## WOCl4 (space group #79)
BEEF-vdW results
ΔE_f: -1.3 eV atom⁻¹
measured: formation enthalpy -161.7 kcal/mol